| Formula | Symmetry | Method | Result |
|---|---|---|---|
| orthorhombic Sr3CeS7 | No. 44 | r²SCAN+rVV10 | E_form -1.9 eV atom⁻¹ |
| monoclinic SrCa2N2 | No. 15 | DFT-r2SCAN | density ρ 3.35 g/cm^3; energy relative to competing phases 26 meV per atom; cohesive energy per atom 3.94 eV atom⁻¹ |
| tetragonal K2LiCaAg | No. 129 | DFT-r2SCAN | magnetization M 0.0 μB/atom |
| KIrTlH7 | Cm | DFT-HSE06 | calculated smallest direct band-gap energy E_g,dir 3.62 eV |